CdRb₂CsH₅ (space group I4/mcm, tetragonal) was studied in r2SCAN shifted to the HSE06 gap, where its refractive index at 589 nm (across c) equals 1.76 and its refractive index at 589 nm (along c) equals 1.78. Within r2SCAN+rVV10 shifted to the HSE06 gap, CsYSe4 (space group P4/nbm) is found to have a refractive index at 589 nm (across c) of 3.03 and a refractive index at 589 nm (along c) of 2.35. Within r2SCAN+rVV10 shifted to the HSE06 gap, AsS₅Cl (space group P1, triclinic) is found to have a refractive index at 589 nm (nearly perpendicular to the bc plane) of 2.15, a refractive index at 589 nm (at 21° from b) of 2.32 and a refractive index at 589 nm (at 14° from c) of 2.53. LiNiPaSe3 (space group P21/m) was studied in r2SCAN shifted to the HSE06 gap, where its refractive index at 589 nm (along b) equals 3.34, its refractive index at 589 nm (at 38° from a) equals 2.86 and its refractive index at 589 nm (at 30° from c) equals 4.35. Within r2SCAN shifted to the HSE06 gap, Nd₅O₁₀Te₂Cl₃ (space group C2/m, monoclinic) is found to have a refractive index at 589 nm (at 22° from c) of 1.92, a refractive index at 589 nm (along b) of 1.97 and a refractive index at 589 nm (at 22° from a) of 2.02. Within r2SCAN+U shifted to the HSE06 gap, NiMgKAtO₆ (space group P312, trigonal) is found to have a refractive index at 589 nm (across c) of 1.98 and a refractive index at 589 nm (along c) of 1.75. Within r2SCAN+rVV10 shifted to the HSE06 gap, PHS2 (space group Pna21) is found to have a refractive index at 589 nm (along a) of 2.24, a refractive index at 589 nm (along b) of 2.50 and a refractive index at 589 nm (along c) of 2.39. BaNd2BeO5 (space group P21/c) was studied in r2SCAN shifted to the HSE06 gap, where its refractive index at 589 nm (along b) equals 2.03, its refractive index at 589 nm (at 11° from c) equals 2.05 and its refractive index at 589 nm (at 12° from a) equals 2.07. Within r2SCAN shifted to the HSE06 gap, Zn₃LaP₃ (space group P6₃/m, hexagonal) is found to have a refractive index at 589 nm (across c) of 3.49 and a refractive index at 589 nm (along c) of 3.96. Within r2SCAN+rVV10 shifted to the HSE06 gap, Bi₂Se₂S (space group Pnma, orthorhombic) is found to have a refractive index at 589 nm (along a) of 4.74, a refractive index at 589 nm (along b) of 5.34 and a refractive index at 589 nm (along c) of 5.30. Within r2SCAN shifted to the HSE06 gap, HgLi₂O₂ (space group I4/mmm, tetragonal) is found to have a refractive index at 589 nm (across c) of 2.12 and a refractive index at 589 nm (along c) of 2.56. Within r2SCAN+U shifted to the HSE06 gap, MnCuNa₂Cl₆ (space group P1, triclinic) is found to have a refractive index at 589 nm (at 69° from a) of 1.67, a refractive index at 589 nm (at 25° from c) of 1.81 and a refractive index at 589 nm (at 30° from b) of 2.00.